DFT results

a-Mg0.35Si0.3B0.27Al0.08O1.07N0.27 by r²SCAN+rVV10 (remark: a learned potential made the glass) -> harmonic vibrational heat capacity per unit mass at 100 K 0.274 J/(g K), harmonic vibrational heat capacity per unit mass at 150 K 0.450 J/(g K), harmonic vibrational heat capacity per unit mass at 200 K 0.600 J/(g K), harmonic vibrational heat capacity per unit mass at 250 K 0.723 J/(g K), harmonic vibrational heat capacity per unit mass at 300 K 0.824 J/(g K), harmonic vibrational heat capacity per unit mass at 400 K 0.975 J/(g K)
monoclinic BaBi2O4 (C2/m), at 4.5 GPa by r²SCAN+D3(BJ) -> cell parameter a 18.94 Å, lattice parameter b 4.362 Å, cell length c 5.794 Å, density 8.594 g/cm^3, average nearest-neighbour interatomic distance 2.140 Å, minimum first-shell coordination distance d_min of Bi 2.013 Å
Zr5InGa2 (I4/mcm) by r²SCAN -> Drude plasma energy ħΩ_p 2.32 eV, square root of the mean-square Fermi velocity 2.61 ×10⁵ m/s, product of electrical resistivity ρ and carrier mean free path λ 26.3 ×10⁻¹⁶ Ω m², smallest principal plasma frequency 2.20 eV, maximum plasma frequency 2.38 eV, resistivity × MFP along the best axis 25.5 ×10⁻¹⁶ Ω m²
gamma-chlorpropamide (C10H13ClN2O3S) by r²SCAN+rVV10 -> me* along a 2.6 m_0, electron m* (∥ b) 8.2 m_0, me* (⊥ ab) 37 m_0